Calculated properties

| compound | symmetry | theory | result |
|---|---|---|---|
| ZnIn4P4Se | R3m | PET-OMat-S (machine-learned potential) | unit cell volume (hexagonal axes, 30 atoms) 779.9 Å³; volume per atom 26.00 Å³ |
| AlNbO4 | F-43m | hybrid DFT (HSE06) | unit cell volume (Z = 4) 561.3 Å³ |
| Mo2Si | P6_222 | DFT (r2SCAN) | unit cell volume (Z = 6) 259.6 Å³ |
| TaPdAl | I4mm | WC | unit cell volume 91.77 Å³; number of atoms in the cell 6 |
| tantalum disulphide (TaS2) | R-3m | PBE+D3(BJ) | unit cell volume (hexagonal axes, 9 atoms) 171.2 Å³ |
| monoclinic ScOF | P21/c | r²SCAN+SOC | unit cell volume 137.2 Å³; number of atoms in the cell 12 |
| C4H12Pb | Pnma | r²SCAN+rVV10 | unit cell volume (68 atoms) 671.9 Å³ |
| TiRhIr2Al8 | P4/mmm | PET-OMat-S (machine-learned potential) | unit cell volume 214.9 Å³; number of atoms in the cell 12; volume per atom 17.91 Å³ |
| GaScAlInN4 | Cm | DFT-LDA | unit cell volume (16 atoms) 162.6 Å³; volume per atom 10.16 Å³ |
| La2Ag4ZnGa | R-3m | PET-OMAD-S (machine-learned potential) | unit cell volume (hexagonal axes) 521.2 Å³; number of atoms in the cell 24 |
| zinc-blende MgSe | F-43m | MACE-MPA-0+D3(BJ) (machine-learned potential) | unit cell volume (Z = 4) 208.8 Å³ |
| CsBrF2 | Pnnm | DFT (PBEsol) | unit cell volume 218.7 Å³; number of atoms in the cell 8 |
| niobium dioxide fluoride (NbO2F) | Cmmm | DFT (r2SCAN) | unit cell volume 260.6 Å³; number of atoms in the cell 16 |
| Mg2HfTiO6 | P4/mmm | DFT (PBEsol) | unit cell volume 120.8 Å³; number of atoms in the cell 10 |
| Gd2Si4CN6 | P2_1/c | DFT (r2SCAN) | unit cell volume (52 atoms) 616.2 Å³; volume per atom 11.85 Å³ |
| Ba3Zn2O5 | C2/m | DFT (r2SCAN) | unit cell volume (Z = 6) 1067 Å³; volume per atom 17.79 Å³ |